| formula | symmetry | case | functional | remark | result |
|---|---|---|---|---|---|
| ZnInGaO4 | R3m | Zr on In's site | HSE06 hybrid DFT | further charges may be stable | charge-state transition level (0/+1) referenced to the VBM 3.00 eV; donor ionization energy (0/+1) 0.03 eV |
| MgGeSb2 | I-42d | at 300 K | r²SCAN+rVV10 | - | median free path of the heat carriers 170 nm; median group speed of heat-conducting phonon modes 1.9 km s⁻¹; median relaxation time τ of the heat carriers 78 ps |
| Al2Y6SiS14 | No. 143 | - | r2SCAN meta-GGA | - | elastic constant C15 3.3 GPa |
| PbGaNbO5 | C2/c | - | r2SCAN meta-GGA | - | average Bader volume per Pb atom 21.2 Å^3; average Bader volume per Ga atom 8.9 Å^3; average Bader volume per Nb atom 8.9 Å^3; average Bader volume per O atom 14.4 Å^3 |
| SnGeSi | No. 12 | -1.6% biaxial strain in the (100) plane | GFN1-xTB (tight binding) | without LO-TO splitting | highest-frequency Γ mode without LO–TO splitting 472 cm-1 |
| Ag2PdY3 | No. 123 | - | r2SCAN meta-GGA | - | E_f -0.51 eV/atom |
| SrB2S4 | No. 87 | - | HSE06 hybrid DFT | - | calculated Eg 3.80 eV |
| Cu3Ag3P2S8 | No. 1 | Ag_{i} defect, in the growth that favours it most | r²SCAN with HSE06 band edges | further charges may be stable | formation energy ΔEf with the Fermi level at the center of the bandgap 1.48 eV |
| GaIr2TiCa | No. 119 | - | r2SCAN meta-GGA | - | interband part of Im ε(ω) at a photon energy of 0.5 eV 48; interband part of Im ε(ω) at a photon energy of 0.75 eV 32; interband part of Im ε(ω) at a photon energy of 1 eV 29; interband part of Im ε(ω) at a photon energy of 1.25 eV 24; interband part of Im ε(ω) at a photon energy of 1.5 eV 15; interband part of Im ε(ω) at a photon energy of 2 eV 17 |
| wurtzite-stannite ZnCu2GeS4 | - | Zn_{Ge} defect, in the growth that favours it most | r²SCAN with HSE06 band edges | - | formation energy ΔEf with the Fermi level at the center of the bandgap 1.32 eV |
| MgGa2Se4 | R-3m | at 600 K | r²SCAN+rVV10 | - | phonon frequency at 50% of cumulative κ_lat (grain size 100 nm) 63 cm-1; phonon frequency at 90% of cumulative κ_lat (grain size 100 nm) 107 cm-1 |
| SrCaMn4Ge4 | Cmmm | - | HSE06 hybrid DFT | - | calculated Eg 0.00 eV |
| GaTaZr | No. 129 | - | r2SCAN meta-GGA | - | plasma frequency ωp 4.54 eV; rms electron group velocity at EF 4.37 ×10⁵ m/s; ρ·λ 11.2 ×10⁻¹⁶ Ω m²; lowest Drude plasma frequency 3.14 eV; largest intraband plasma frequency 5.10 eV; ρλ product along the best axis 9.08 ×10⁻¹⁶ Ω m² |
| hexagonal Na3P | No. 194 | - | DFT-LDA | - | calculated minimum direct band gap 0.524 eV |
| BaB2F8 | No. 70 | - | diffusion Monte Carlo on cohesion (with LDA's fixed nodes) | - | E_coh (DMC) 5.40 eV/atom |
| Al8Co2Yb | No. 55 | - | r2SCAN meta-GGA | - | elastic constant C11 212 GPa; elastic constant C12 52.7 GPa; elastic constant C13 57.3 GPa; elastic constant C22 196 GPa; elastic constant C23 67.0 GPa; elastic constant C33 218 GPa |
| CuNa3Cl6 | No. 166 | - | r²SCAN+rVV10 | - | m* of holes parallel to the (001) plane 1.2 mₑ; effective hole mass along the crystallographic c axis 1.0 mₑ |
| (10-10)-oriented SnAl3Ga2Ba5 surface | No. 187 | terminated by half a plane of Ba over 2 Al and, on the other side, terminated by half a plane of Ba over Al | r2SCAN meta-GGA | - | surface energy averaged over both terminations 0.66 J m⁻²; average tensile surface stress (τ11 + τ22)/2 0.5 N/m |
| CoZr6Ge2 | No. 189 | - | r2SCAN meta-GGA | - | volume 19.6 Å³/atom |
| Pt2ZrVS8 | No. 156 | - | PBEsol+DMFT | - | max. long-lived d moment (PM state) 1.107 Bohr magnetons; maximum short-time (τ = 0) d-shell moment 1.985 Bohr magnetons; quasiparticle mass enhancement 1.906 |
| RhLi4O4 | No. 87 | - | DFT (PBEsol) | - | net spin moment 0.33 μB per atom |
| Bi6AgPt | No. 148 | neutral Pt_{Ag} defect, 32-atom cell | DFT (PBEsol) | doubtful | near-Fermi-level density of states (DOS, window half-width ≈ 0.4 eV) 0.481 states/eV per atom |
| BaCaAu2Ag2 | P-3m1 | at 8 GPa | sX-LDA | - | calculated Eg 0.00 eV |
| delta-Al3Pd2 | - | +1.12% shear strain between [0001] and [11-20] | DFT (PBEsol) | - | calculated Eg 0.00 eV |